Computed values

1. Cu1 Ir3 Y2 (R-3m, #166): PBEsol volume of the unit cell (hexagonal axes, Z = 3) 306.4 Å³
2. Ba2 Cu2 Se5 Zr1 (C2/m, #12): r2SCAN cell volume (Z = 2) 503.4 Å³
3. Au2CuSn (P4/mmm): HSE06 volume of the conventional unit cell (Z = 1) 70.64 Å³, volume per atom 17.66 Å³
4. Ir1 Sn1 V1 (P21/c, #14): PBE unit-cell volume (12 atoms) 199.3 Å³
5. Ga1 Mn2 Ni1 (P4/nmm, #129): r2SCAN cell volume V 105.3 Å³, number of formula units Z 2, volume per atom 13.16 Å³
6. B1 F4 In1 S1 (F-43m, #216): PBEsol cell volume (Z = 4) 347.7 Å³, volume per atom 12.42 Å³
7. ordered BaSe0.5Te0.5 (Pmmn, #59): HSE06 conventional cell volume (8 atoms) 320.6 Å³
8. langasite-type La3Ga5HfO14: r2SCAN unit cell volume 307.7 Å³, number of atoms in the cell 23